Simulation summary

When MnSI in Pmmn is calculated with r2SCAN+rVV10, the exfoliation energy is 16.0 meV/Å² and the exfoliation energy without the dispersion term is 3.27 meV/Å².